| Formula | Symmetry | System | Functional | Remark | Result |
|---|---|---|---|---|---|
| Y4Si2O7S3 | I41/amd | N at the O position, site 8e at 0 0.25 0.15 | DD-RSH-CAM | - | (+1/-1) charge transition level above the VBM 1.42 eV; (+1/-1) charge transition level below the CBM 2.77 eV |
| Ag2Ga2TeS3 | C2 | vacant S site, site 4c at 0.25 0.71 0.7 | HSE06 | further charges may be stable | (+2/0) charge transition level above the VBM 0.81 eV; (+2/0) charge transition level below the CBM 1.11 eV; (0/-1) charge transition level above the VBM 1.53 eV; (0/-1) charge transition level below the CBM 0.38 eV |
| Ca(SCN)2 | C2/c | S antisite on the N site | r²SCAN with HSE06 band edges | - | (+1/0) charge transition level above the VBM 2.25 eV; (+1/0) charge transition level below the CBM 2.34 eV; (0/-1) charge transition level above the VBM 2.47 eV; (0/-1) charge transition level below the CBM 2.12 eV; (-1/-2) charge transition level above the VBM 3.20 eV; (-1/-2) charge transition level below the CBM 1.39 eV |
| CaC2 | I4/mmm | N at the C position | r²SCAN with HSE06 band edges | - | (+1/0) charge transition level above the VBM 2.54 eV; (+1/0) charge transition level below the CBM 0.07 eV |
| quartz (SiO2) | P3221 | S at the O position | PBE0 | S_O(+2) may not be converged; the host may rearrange around S_O(+2) | (+2/+1) charge transition level above the VBM 0.44 eV |
| TiSn7O16 | Immm | vacant Ti site | HSE06 | - | (+1/0) charge transition level above the VBM 1.12 eV; (+1/0) charge transition level below the CBM 2.27 eV; (0/-1) charge transition level above the VBM 1.96 eV; (0/-1) charge transition level below the CBM 1.43 eV; (-1/-3) charge transition level above the VBM 2.02 eV; (-1/-3) charge transition level below the CBM 1.37 eV |
| Ca2Ta2O7 | C2/m | Ta antisite on the Ca site | HSE06 | further charges may be stable | (+3/+2) charge transition level above the VBM 3.83 eV; (+3/+2) charge transition level below the CBM 2.42 eV; (+2/0) charge transition level above the VBM 5.07 eV; (+2/0) charge transition level below the CBM 1.18 eV; (0/-1) charge transition level above the VBM 5.25 eV; (0/-1) charge transition level below the CBM 1.00 eV |
| Ba2AsSe3Br | Pnma | Se antisite on the As site | HSE06 | - | (+1/-1) charge transition level above the VBM 1.34 eV; (+1/-1) charge transition level below the CBM 1.25 eV; (-1/-3) charge transition level above the VBM 2.11 eV; (-1/-3) charge transition level below the CBM 0.48 eV |